Computed values

crystal & symmetry & functional & volume of the unit cell (20 atoms) [Å³] \\
\hline
Mn$_{3}$CrBa$_{2}$P$_{4}$ & P4$_{2}$/mcm & r2SCAN+rVV10 & 413.8 \\